When AuRbBr3 (space group C2/m) is calculated with r²SCAN+rVV10, the calculated lowest direct bandgap including spin-orbit interaction is 0.47 eV.

We ran r²SCAN+rVV10 on Cu2MoTe4 (space group I-42m) and found that its calculated lowest direct bandgap including spin-orbit interaction is 0.59 eV.

When LiGe3SbTe5 (space group R3m) is calculated with r²SCAN+rVV10, the calculated lowest direct bandgap including spin-orbit interaction is 0.59 eV.

When PbYCuTe3 (space group Cmcm) is calculated with r²SCAN+rVV10, the calculated lowest direct bandgap including spin-orbit interaction is 0.87 eV.

We ran DFT (r2SCAN) on RaZrV2O8 (space group P-3m1) and found that its calculated lowest direct bandgap including spin-orbit interaction is 3.43 eV.

We ran r²SCAN+rVV10 on Rb6Au2ICl3 (space group C2/m) and found that its calculated lowest direct bandgap including spin-orbit interaction is 3.33 eV.